Calculated properties

When cubic Cu3SbS4 in P-43m (temperature: 300, bands: hse06, doping: 19) is calculated with r²SCAN's bands fitted to HSE06's (with spin-orbit coupling), the band gap Eg used in the calculation (HSE06 including spin–orbit interaction, overlap counted as negative) is 1.62 eV.